Simulation summary

[r²SCAN+rVV10 with HSE06 band edges] W2MoSe2S4 in P-6m2, S vacancy, 2h (1/3, 2/3, z) site with z = 0.41 (remark: further charges may be stable): (-1/0) level relative to the valence band maximum = 1.20 eV, (-1/0) level's depth below the conduction band minimum = 0.28 eV, (-2/-1) level relative to the valence band maximum = 1.32 eV, (-2/-1) level's depth below the conduction band minimum = 0.16 eV
[r²SCAN+rVV10] CrSiS3 in R-3: electric field gradient (EFG) Vzz at chromium nuclei = -1.16 ×10²¹ V/m², (Vxx − Vyy)/Vzz at the Cr site = 0.00, magnitude of e²qQ/h at the Cr site = 4.20 MHz, highest zero-field quadrupole resonance frequency of the Cr nuclei = 2.10 MHz, electric field gradient (EFG) Vzz at silicon nuclei = -3.92 ×10²¹ V/m², (Vxx − Vyy)/Vzz at the Si site = 0.00
[r²SCAN] SrCa2Ga in Cmcm: volume scaling exponent of the magnetic moment = -0.83, bulk modulus −V(∂P/∂V) = 22.1 GPa
[r²SCAN] La2Ni2Zn in Immm: EPC constant λ = 0.77, percentage of the electron-phonon coupling constant λ from the three lowest branches = 41 %, Tc = 3.4 K, anisotropic superconducting transition temperature = 3.7 K, critical temperature Tc estimated with McMillan's equation = 3.6 K, Allen–Dynes Tc = 3.8 K
[r²SCAN] Nb4Mo9N14 in P63/m: modulus of rigidity = 218.9 GPa, Young's modulus = 531 GPa
[r²SCAN] Pr2Ir3Ge5 in Ibam (remark: 4f levels left out): calculated Eg^SOC = 0.00 eV
[r²SCAN+rVV10] amorphous Hf–Zr–Ta–Nb–O (11.9 at.% Hf, 7.5 at.% Zr, 6.6 at.% Ta, 5.3 at.% Nb and 68.7 at.% O) (remark: a learned potential made the glass): harmonic specific heat at 500 K = 0.394 J/g·K, harmonic specific heat at 600 K = 0.408 J/g·K
[r²SCAN] YZrCu in C2/m: ρλ along the worst axis = 32.1 ×10⁻¹⁶ Ω m²
[r²SCAN+rVV10] Ag(HF2)F3 in P-1: mdh* = 3.2 m_0, valence-band effective DOS at 300 K = 1.4e+20 cm^-3, energy offset ΔE to the next same-spin valence band = 0.03 eV
[HSE06] CuAuS4 in P2/c: calculated smallest direct gap = 1.09 eV, calculated Eg^SOC = 0.70 eV, calculated minimum vertical band gap in the presence of SOC = 1.12 eV
[r²SCAN] La2Mn3IrSi4 in P-4m2: occupation n_5d per La atom = 2.3, centre of gravity of the occupied La 5d states with respect to the Fermi energy = -3.03 eV, occupation n_4f per La atom = 0.2, centre of gravity of the occupied La 4f states with respect to the Fermi energy = -2.22 eV, occupation n_3d per Mn atom = 5.6, centre of gravity of the occupied Mn 3d states with respect to the Fermi energy = -3.34 eV
[r²SCAN] Mn2Pt6B in Fm-3m (remark: metallic, and in good metals electrons carry most of the heat): ratio of bulk to shear moduli (K/G) = 3.76, longitudinal wave speed cL = 4.24 km/s, transverse acoustic velocity = 1.88 km/s, average elastic wave velocity vm = 2.12 km/s, characteristic Debye temperature Θ = 259 K, minimum lattice thermal conductivity κ_min = 0.75 W/(m·K)
[r²SCAN+rVV10] NaNbTe2 in P21/m: B0 = 50 GPa
[r²SCAN+rVV10] rhombohedral PdCoO2(0001) covered by fcc Al(111): work per unit area to separate the interface into two free surfaces = 6.12 J/m2, closest atomic contact across the interface = 2.49 Å, CPD = -0.417 eV
[HISS] PtAu2Zn3 in P4/mmm: volume per atom = 15 Å³ per atom
[HSE06] CaBi4O9 in P2/c (remark: with spin-orbit coupling): energy relative to the most stable decomposition products = 58 meV per atom